Simulation summary

We ran r2SCAN+rVV10 on orthorhombic barium zinc bromide (BaZnBr4) in P212121, no. 19 and found that its total magnetic moment is 0.00 μB/formula unit. We ran HSE on rhombohedral chromium manganese selenide (Cr3MnSe8) in R-3m, no. 166 and found that its magnetic moment is 10.17 μB per formula unit. We ran r²SCAN on orthorhombic YAcO2Cl2 in Ima2, no. 46 and found that its total magnetization is 0.00 μB per formula unit. When rhombohedral yttrium cobalt selenide (Y3Co2Se2) in R-3m, no. 166 is calculated with LDA (remark: the magnetic order is undecided), the magnetic moment per formula unit is 0.45 μB. We ran r²SCAN on LuY2H4 in R-3m and found that its total magnetic moment is 0.00 μB per formula unit. When Cs2Na2TiTe4 in P42/mcm is calculated with r²SCAN, the total magnetic moment is 0.00 μB per formula unit. When cubic NbPt6Ga intermetallic in Fm-3m, no. 225 is calculated with r²SCAN, the total spin moment is 0.00 μB per formula unit. When cubic LiMnCo2 intermetallic in Fm-3m, no. 225 is calculated with r2SCAN+rVV10, the total spin moment per formula unit is 0.00 μB. When monoclinic nickel aluminum titanium oxide (Ni4Al2Ti9O25) in P21/m, no. 11 is calculated with r2SCAN+U, the net magnetic moment is 0.00 μB per formula unit. We ran rev-vdW-DF2 on monoclinic CaPI in P21/m, no. 11 and found that its net magnetisation per formula unit is 0.00 Bohr magnetons. We ran TM on orthorhombic Co4Ni intermetallic in Immm, no. 71 and found that its magnetic moment is 7.41 μB/formula unit. We ran r²SCAN on Cs2TeO2F4 in I4/mmm and found that its net moment is 0.00 μB/formula unit. We ran r²SCAN on tetragonal Rb3Ag2H4I4F5 in P-42m, no. 111 and found that its magnetic moment is 0.00 μB per formula unit. When orthorhombic YNiZn intermetallic in Pnma, no. 62 is calculated with r²SCAN, the net moment per formula unit is 0.00 μB. When orthorhombic SbIF2 in Pmn21, no. 31 is calculated with r2SCAN+rVV10, the total spin moment is 0.00 μB/formula unit. We ran GGA-PBE on orthorhombic Fe3O2F4 in Pmn21, no. 31 (remark: not the ground state) and found that its total magnetic moment is 14.00 μB/formula unit. When tetragonal lanthanum manganese nickel silicide (LaMnNiSi2) in I-4m2, no. 119 is calculated with r²SCAN, the magnetic moment is 4.02 μB per formula unit. We ran PBE+U on triclinic silver vanadium cobalt oxide (AgV3Co2O8) in P-1, no. 2 (remark: another spin order may be lower) and found that its total spin moment is 1.95 μB/formula unit. We ran r²SCAN on MgRh8 in I4/mmm and found that its total magnetization is 3.21 μB per formula unit. We ran GGA-PBE on rhombohedral manganese nickel copper antimonide (Mn2NiCuSb2) in R3m, no. 160 and found that its total magnetization is 8.72 μB per formula unit. We ran OFR2 on cubic Co7Al intermetallic in Fm-3m, no. 225 and found that its total spin moment is 10.47 μB/formula unit. We ran r2SCAN+rVV10 on trigonal cesium silver vanadium chloride (Cs2AgVCl6) in P-3m1, no. 164 (remark: the magnetic order is undecided) and found that its total spin moment is 2.0 μB/formula unit. We ran r²SCAN on cubic iron gallium silicide (Fe4Ga3Si) in Im-3m, no. 229 (remark: another spin order may be lower) and found that its net magnetic moment is 7.78 μB per formula unit. When trigonal silver copper fluoride (AgCuF6) in P312, no. 149 is calculated with PBEsol+SOC, the net moment is 0.00 μB/formula unit.